{"formula": "α-LiAlSi2O6", "case": "point defect P_Si", "xc": "HSE06", "E(-/+) - E_VBM [eV]": 5.72, "E_CBM - E(-/+) [eV]": 1.82}
{"formula": "In2TeSe2", "sg": "I41md", "case": "Co on In's site", "xc": "r2SCAN+rVV10 with HSE06 band edges", "E_ZPL (electron capture, initial charge 0) [eV]": 1.47, "lattice relaxation energy for electron capture by the 0 charge state [eV]": 0.17, "average phonon energy for electron capture in charge state 0 [meV]": 24, "Huang–Rhys factor (lower bound) for electron capture in the 0 charge state": 7.2, "configuration-coordinate crossing-point barrier for electron capture by the 0 charge state [eV]": 2.51, "photoluminescence peak energy for radiative recombination of a conduction-band electron with the defect in charge state 0 [eV]": 1.30}
{"formula": "monoclinic ScSnTe3", "sg": "P2_1/m", "xc": "r2SCAN+rVV10", "occupied Te 5s band center relative to the Fermi level [eV]": -10.86, "occupation n_5p per Te atom": 4.4, "occupied Te 5p band center relative to the Fermi level [eV]": -2.26}
{"formula": "SbO2F", "sg": "Cc", "case": "Sb vacancy", "xc": "HSE06", "E(-/0) - E_VBM [eV]": 2.51, "E_CBM - E(-/0) [eV]": 0.72, "E(3-/-) - E_VBM [eV]": 3.04}
{"formula": "monoclinic Sr8Zn2Ga", "sg": "C2/m", "xc": "r2SCAN", "Zn local moment [μB]": 0.20, "Ga local moment [μB]": 0.26}
{"formula": "triclinic VGa2Al8", "sg": "P-1", "xc": "r2SCAN", "length of lattice vector a [Å]": 3.817, "unit-cell edge length b [Å]": 6.516, "cell parameter along the c axis [Å]": 7.347}
{"formula": "tetragonal Rb2CuAuBr2Cl4", "sg": "I4/mmm", "xc": "r2SCAN+rVV10", "CBM effective mass [mₑ]": 0.26}
{"formula": "rhombohedral Nb2MnFe3", "sg": "R-3m", "xc": "r2SCAN", "remark": "metallic, and in good metals electrons carry most of the heat", "B/G": 1.73, "longitudinal elastic wave velocity (v_l) [km s⁻¹]": 5.89, "shear wave velocity [km s⁻¹]": 3.37, "average speed of sound [km s⁻¹]": 3.74, "Debye temperature T_D [K]": 465, "minimum phonon thermal conductivity [W/(m K)]": 1.2}